Task: estimate the PBEsol result for Si: the Si(001) surface with 1 As, 2 P and 2 H added, structure 1d59ef.
Answer: total energy change from the initial state -0.02 eV